Compound, Symmetry, Method, Result
rhombohedral ReY6O12, No. 148, r2SCAN meta-GGA, calculated E_g (direct) 0.47 eV; calculated SOC-corrected band gap 0.44 eV
tetragonal ZnSr2N2, No. 139, HSE06 hybrid DFT, calculated E_g (direct) 1.67 eV; calculated SOC-corrected band gap 1.64 eV
pyrochlore Sc2Ge2O7, -, r²SCAN0, calculated E_g (direct) 6.90 eV; calculated SOC-corrected band gap 6.78 eV; density 5.31 g cm⁻³; ΔE vs. competing phases -5 meV/atom
half-Heusler SnNiTi, -, r²SCANh, calculated E_g (direct) 1.80 eV
rhombohedral UYO4, No. 166, HSE06 hybrid DFT, calculated E_g (direct) 2.86 eV
tetragonal NiCs2F5, No. 123, HSE06 hybrid DFT, calculated E_g (direct) 3.71 eV
monoclinic ScCuTlCl6, No. 5, HSE06 hybrid DFT, calculated E_g (direct) 2.39 eV; calculated SOC-corrected band gap 2.31 eV
Na3NpO4(OH)2·6H2O, C2/c, r²SCAN+rVV10, calculated E_g (direct) 1.81 eV; calculated SOC-corrected band gap 1.50 eV
B2NOF7, P1, HSE06 hybrid DFT, calculated E_g (direct) 5.24 eV
monoclinic KSH, No. 11, GW (G0W0 from r²SCAN), calculated E_g (direct) 5.95 eV; QP renormalization factor Z_VBM 0.79; CBM quasiparticle weight Z 0.85
tetragonal CdK2CsH5, No. 140, r2SCAN meta-GGA, calculated E_g (direct) 3.28 eV
hexagonal AgRbBrF, No. 187, HSE06 hybrid DFT, calculated E_g (direct) 3.20 eV; calculated SOC-corrected band gap 2.75 eV
triclinic C30H24Cl2CuN4O2, No. 2, r²SCAN+rVV10, calculated E_g (direct) 1.34 eV
MgGe2Se3, Immm, HSE06 hybrid DFT, calculated E_g (direct) 1.08 eV; calculated SOC-corrected band gap 0.89 eV
orthorhombic Bi2TeS2, No. 62, r²SCAN+D4, calculated E_g (direct) 1.34 eV
alpha-AlBaF5, -, GW (G0W0 from r²SCAN), calculated E_g (direct) 12.50 eV; QP renormalization factor Z_VBM 0.82; CBM quasiparticle weight Z 0.89; calculated SOC-corrected band gap 12.50 eV; calculated smallest direct gap including spin–orbit coupling (SOC) 12.50 eV